{"compound": "Co3 In1 Sn2", "space_group": "P6/mmm", "method": "r2SCAN meta-GGA", "In quadrupolar coupling constant CQ (absolute value) [MHz]": 700, "maximum indium nuclear quadrupole resonance (NQR) frequency [MHz]": 117, "zz component of the Sn electric-field-gradient tensor in its principal axis system [×10²¹ V/m²]": -20.6, "quadrupole asymmetry parameter for tin": 0.17}
{"compound": "TaNb2Ir3", "space_group": "P4/mmm", "method": "r2SCAN meta-GGA", "Nb quadrupolar coupling constant CQ (absolute value) [MHz]": 6.57}